Au2Cu4MgZn [C222] / r²SCAN+SOC / D(E) averaged from about 0.4 eV below to about 0.4 eV above EF: 0.283 states/eV per atom